Q: What does r2SCAN+rVV10 give for monoclinic Zr3Te4(20-1) in C2/m (terminated by Te over Te and Zr)?
A: The direction-averaged surface stress (tensile positive) is 0.5 N/m.